{"compound": "K2AuCrF6", "space_group": "I4/mmm", "method": "r2SCAN+U", "unit cell volume (Z = 2) [Å³]": 330.2}